| formula | space group | method | result |
|---|---|---|---|
| Th₂SbTe | Fm3̄m | r²SCAN | electrical resistivity of a square nanowire 8 nm wide at 300 K (r2SCAN) 37.3 μΩ-cm |
| BeTl₂SiTe₄ | I4̄2m | r2SCAN+rVV10 | V/N 29 A^3/atom |